r2SCAN+rVV10 predicts that BaIn2Bi in Cmcm has a nearest neighbours (In–In) of 2.92 Å, a nearest neighbours (In–Bi) of 2.94 Å and a nearest neighbours (Ba–Bi) of 3.78 Å.